Simulation summary

Calculations on cubic Ho3Ni6Si2 [Im-3m] with r²SCAN yield an ε_2 at 0.5 eV excluding the intraband (Drude) term of 87, an ε_2 at 0.75 eV excluding the intraband (Drude) term of 61, an ε_2 at 1 eV excluding the intraband (Drude) term of 28, an ε_2 at 1.25 eV excluding the intraband (Drude) term of 22, an ε_2 at 1.5 eV excluding the intraband (Drude) term of 35 and an ε_2 at 2 eV excluding the intraband (Drude) term of 27.
With Boltzmann equation in the hybrid HSE06, we obtain for monoclinic Hf2O(AsO4)2 [C2/m] a κ_C/(κ_P + κ_C) at 300 K (phonon BTE, HSE06) of 7.32 %, a lattice thermal conductivity anisotropy ratio κ_max/κ_min at 300 K (BTE, HSE06) of 2.29, a HSE06-BTE phonon thermal conductivity at 300 K, minimised over all directions of 3.20 W/m-K, a phonon ⟨Γ/ω⟩ at 300 K (HSE06, BTE) of 2.15 % and an average lattice thermal conductivity at 300 K (HSE06) of 5.26 W/m-K.
With SevenNet-0+D3(BJ) (machine-learned potential), we obtain for cubic Li6PO5I [F-43m] (remark: without LO-TO splitting) a highest-frequency Γ mode without LO–TO splitting of 991 cm⁻¹.
Calculations on rhombohedral CsRb4K3F8 [R-3m] with r²SCAN shifted to the HSE06 gap yield a zero-frequency electronic refractive index of 1.44, an optical permittivity ε_opt of 2.06, a refractive index at a wavelength of 589 nm of 1.44, a long-wavelength refractive-index anisotropy of 0.000, a birefringence Δn at 589 nm of 0.000 and an Abbe number V_d of 90.
Calculations on the (10-2) surface of SrCo(CO3)2 [P-1] (ending in O over O and SrCoC2O2) with r²SCAN+U yield an on-site magnetic moment μ of the outermost Co atoms of 2.60 μ_B.
Calculations on tetragonal Ti2RhSi2 [P4/mbm] with r²SCAN yield a Si-site V_zz of 2.23 ×10²¹ V/m² and a Si quadrupolar asymmetry parameter η_Q of 0.09.
Calculations on orthorhombic KIO2F2 [Pca2_1] with r²SCAN (remark: without LO-TO splitting) yield a highest-frequency Γ mode without LO–TO splitting of 852 cm⁻¹.
With Meep, on r²SCAN with the gap of HSE06, we obtain for monoclinic P2Te2O9 [Cc] an efficiency η of a metalens zone (λ = 365 nm) of 54.1 %.
With r²SCAN, we obtain for tetragonal BaZn2GaAl [I-4m2] a λ at the reflectance dip of 540 nm and a dip reflectance of 53 %.
With r²SCAN, we obtain for PbPa2O6 [P-3m1] (at 300 K) a κ_L ∥ a (within one 100 nm grain) of 2.8 W/m-K, a κ_L ∥ b (within one 100 nm grain) of 2.8 W/m-K and a grain-interior phonon thermal conductivity parallel to c at 100 nm grain size of 1.8 W/m-K.
With r²SCAN, we obtain for trigonal CaAg5SbO6 [P-31c] a K_0 of 113 GPa.
With r²SCAN+rVV10, we obtain for hexagonal Pt2Si3 (0001)/cubic germanium (111) (remark: this method failed a lab check: work of separation) a separation work of 2.39 J m-2.
With HSE, we obtain for trigonal Si3NbHf2N6 [P3m1] a DOS within ~0.4 eV of E_F of 0.174 states/eV per atom.
Calculations on monoclinic Pd2ScF8 [C2/m] with r²SCAN yield a C44 of 9.8 GPa, a C55 of 14.6 GPa, a C66 of 21.7 GPa, a C15 of -23.6 GPa, a C25 of 0.9 GPa and a C35 of -11.0 GPa.
Calculations on V_Se in monoclinic AgCdInSe3 [Cm] (2a site at x = 0.5, y = 0, z = 0.25, growth conditions giving the lowest defect formation energy) with r²SCAN+rVV10 with HSE06 band edges yield an E_form (E_F at midgap) of 1.46 eV.
With SevenNet-l3i5 (machine-learned potential), we obtain for TiNiCuAl [P-6m2] a G_H of 40.34 GPa, an E_VRH of 109.9 GPa, a single-crystal elastic constant C11 of 205.4 GPa, a single-crystal elastic constant C12 of 119.4 GPa, a single-crystal elastic constant C13 of 89.96 GPa and a single-crystal elastic constant C33 of 193.8 GPa.
Calculations on K2PbI4 [Cmmm] with r²SCAN+rVV10 yield an energy above the convex hull of 18 meV/atom, an energy of cohesion of 2.80 eV atom⁻¹, a density of 4.01 g/cc and a formation energy per atom including spin-orbit coupling of -1.221 eV atom⁻¹.
Calculations on tetragonal ZnV2Te4 [I4_1/amd] with r²SCAN+rVV10 yield a m(V) of 2.11 μ_B and a m(Te) of -0.12 μ_B.
With HSE, we obtain for monoclinic Ag8SeS2 [C2/m] a calculated electronic band gap of 0.00 eV.
With HSE06 with spin-orbit coupling where it matters, we obtain for trigonal GaGeSe [P3m1] an average electron effective mass of 0.13 m0.
Calculations on orthorhombic Ti3PdC [Imma] with r²SCAN yield a resistivity–mean free path product along the worst axis of 27.5 ×10⁻¹⁶ Ω m².
With r²SCAN, we obtain for trigonal Fr3Ag2F9 [P-3m1] a splitting between the top valence band and the next same-spin band of 0.00 eV.
Calculations on monoclinic NbV2Pt8 [C2/m] with r²SCAN yield a magnitude of m_s(V) with SOC of 1.18 μ_B.
Calculations on rhombohedral Rb2CdSnBr6 [R-3] with r²SCAN+rVV10 yield a Rb-site V_zz of 1.99 ×10²¹ V/m², a Rb quadrupolar asymmetry parameter η_Q of 0.00, a magnitude of C_Q(Rb) of 6.43 MHz, a highest zero-field quadrupole resonance frequency of the Rb nuclei of 3.21 MHz, a Cd-site V_zz of 0.93 ×10²¹ V/m² and a Cd quadrupolar asymmetry parameter η_Q of 0.00.
Calculations on monoclinic Cu2NiF6 [C2/c] with r²SCAN+U yield an energy above the convex hull of 88 meV/atom and a density of 4.85 g/cc.
With HSE, we obtain for rhombohedral V5Mo2 [R-3m] (in the Nb5Mo2 lattice) a calculated electronic band gap of 0.00 eV.
With r²SCAN, we obtain for amorphous silicon aluminum germanium oxide (Si0.61Al0.3Ge0.09O1.85) (remark: a learned potential made the glass) a static relative permittivity ε_r of 5.083.
With r²SCAN, we obtain for trigonal Pt2SbSe3 [P-3m1] a D(E_F) with spin-orbit interaction of 0.31 per eV per atom.
Calculations on monoclinic Ag2Ga2Te3Se [C2] with perturbation theory (r²SCAN) yield an AMSET input high-frequency relative permittivity of 9.4.
With HSE, we obtain for the (10-11) facet of rhombohedral Na2Mn3Cl8 [R-3m] (terminated by Na over 2 Cl, from the bulk band edges) an E_vac − E_CBM of 2.15 eV.
With r²SCAN, we obtain for cubic Sc4Ge3 [I-43d] a NN Sc–Ge separation of 2.73 angstrom.
With r²SCAN+rVV10, we obtain for Rb2CaPbBi2 [Ibam] an energy above the convex hull of 26 meV/atom, an energy of cohesion of 2.62 eV atom⁻¹, a density of 5.55 g/cc and a formation energy per atom including spin-orbit coupling of -0.593 eV atom⁻¹.